Calculated properties

CsPO$_{2}$Cl$_{2}$ (Pnma) by DFT (r2SCAN) => b-axis hole effective mass 8.3 m₀, m*$_{h}$,a 14 m₀, c-axis hole effective mass 24 m₀
Cs2Bi2Al2O7 (P-3m1) by DFT (r2SCAN) => m$_{h}$ (∥ ab) 1.7 m₀
C$_{14}$H$_{9}$BrN$_{4}$O (C2/m) by r2SCAN+rVV10 => c-axis hole effective mass 1.5 m₀, b-axis hole effective mass 15 m₀
C12H15N3S (P-1) by r2SCAN+rVV10 => hole effective mass at 5° from the b axis 7.6 m₀, effective hole mass along a direction tilted 18° from the normal to the a–b plane 8.3 m₀, hole effective mass at 20° from the a axis 33 m₀
TlMnNpSe$_{3}$ (P2$_{1}$/m) by r2SCAN+rVV10 => b-axis hole effective mass 0.95 m₀, hole mass m$_{h}$ at 4 degrees from [10−1] 17 m₀, hole mass m$_{h}$ at 8 degrees from [101] 29 m₀
RbK2LuV2O8 (P-3m1) by DFT (r2SCAN) => m$_{h}$ (∥ ab) 6.3 m₀, c-axis hole effective mass 4.1 m₀
C18H6F10 (P-1) by r2SCAN+rVV10 => hole mass m$_{h}$ at 10 degrees from [1−10] 0.49 m₀, m$_{h}$ at 9° to [001] 5.5 m₀
CsBr$_{2}$F$_{7}$ (P2$_{1}$/c) by DFT (r2SCAN) => b-axis hole effective mass 15 m₀, m$_{h}$ at 7° to [001] 15 m₀, valence-band hole effective mass at an angle of 7° to the reciprocal axis a* 42 m₀
C$_{5}$H$_{12}$Cl$_{2}$N$_{4}$OZn (P-1) by r2SCAN+rVV10 => hole mass m$_{h}$ at 4 degrees from [111] 4.8 m₀, hole mass m$_{h}$ at 18 degrees from [1−11] 13 m₀, hole mass m$_{h}$ at 12 degrees from [10−1] 40 m₀
Pb3Yb4O12 (P-1) by DFT (r2SCAN) => hole mass m$_{h}$ at 12 degrees from [1−11] 5.5 m₀, hole mass m$_{h}$ at 7 degrees from [111] 8.7 m₀
Ba$_{2}$ZnV$_{2}$O$_{8}$ (P2$_{1}$/c) by DFT (r2SCAN) => m$_{h}$ at 8° to [001] 16 m₀, b-axis hole effective mass 33 m₀
Fe3(BO3)2 (Pnnm) by r2SCAN+U => c-axis hole effective mass 8.2 m₀, m*$_{h}$,a 11 m₀
Li$_{4}$DyTm$_{3}$S$_{8}$ (R-3m) by DFT (r2SCAN) => m$_{h}$ (∥ ab) 2.1 m₀, c-axis hole effective mass 0.46 m₀
K$_{3}$Os(SO$_{2}$)(CN)$_{4}$·H$_{2}$O (P-1) by r2SCAN+rVV10 => hole effective mass along b* 39 m₀
Rb$_{5}$NaF$_{6}$ (C2/m) by DFT (r2SCAN) => effective hole mass m$_{h}$ parallel to [10−1] 3.0 m₀, effective hole mass m$_{h}$ parallel to [101] 15 m₀, b-axis hole effective mass 18 m₀
YAlSe$_{3}$ (Pm) by r2SCAN+rVV10 => b-axis hole effective mass 0.37 m₀, hole mass m$_{h}$ at 9 degrees from [101] 3.2 m₀, hole mass m$_{h}$ at 8 degrees from [10−1] 7.8 m₀
C10H10N2 (Fdd2) by r2SCAN+rVV10 => c-axis hole effective mass 0.62 m₀
Sr$_{4}$N$_{2}$HBr (R-3m) by DFT (r2SCAN) => m$_{h}$ (∥ ab) 12 m₀
La$_{2}$SiCl$_{2}$ (P-3m1) by r2SCAN+rVV10 => m$_{h}$ (∥ ab) 1.2 m₀, c-axis hole effective mass 11 m₀
K3TbDy2O6 (C2/m) by DFT (r2SCAN) => m*$_{h}$,a 1.6 m₀, b-axis hole effective mass 1.6 m₀, hole effective mass m$_{h}$* normal to the (001) plane 7.2 m₀
Sn$_{3}$Se$_{2}$Cl$_{2}$ (C2/m) by r2SCAN+rVV10 => effective hole mass along a direction tilted 34° from the normal to the a–b plane 0.11 m₀, b-axis hole effective mass 1.0 m₀, hole mass m$_{h}$ at 14 degrees from [10−1] 1.7 m₀
Ca2RuF8 (C2/m) by DFT (r2SCAN) => b-axis hole effective mass 39 m₀
Rb$_{2}$Li$_{2}$RhO$_{4}$ (C2/m) by DFT (r2SCAN) => hole effective mass at 3° from the a axis 2.1 m₀, b-axis hole effective mass 2.7 m₀, effective hole mass along a direction tilted 3° from the normal to the a–b plane 29 m₀
ErPtF$_{7}$ (P2$_{1}$/c) by DFT (r2SCAN) => valence-band hole effective mass at an angle of 13° to the reciprocal axis a* 4.8 m₀, b-axis hole effective mass 9.2 m₀, m$_{h}$ at 13° to [001] 12 m₀